Computed values

| formula | space group | system | method | remark | result |
|---|---|---|---|---|---|
| La-Zn-Sn compound LaZnSn | P6_3/mmc, No. 194 | CB electrons | r2SCAN + spin-orbit coupling | The undoped crystal's own electrons and holes change the coefficient by 10 μV/K or more up to 10²¹ per cm³ at 300 K, up to 10²¹ at 600 K and up to 10²¹ at 900 K, and the second set's often at heavier doping and lower temperature too. Those values hang on the overlap, and on giving electrons and holes the same relaxation time. r2SCAN can close a real gap. HSE06 gives these bands no gap | highest power factor over relaxation time (600 K) 9.1 ×10¹⁰ W/(m K² s); highest power factor over relaxation time (900 K) 14 ×10¹⁰ W/(m K² s) |
| Mo-Co-Al compound Mo2Co2Al | Immm, No. 71 | on the lattice of Ti2Co2Al | DFT-HSE06 | - | density of states within about 0.2 eV of the Fermi level 0.536 states/eV per atom |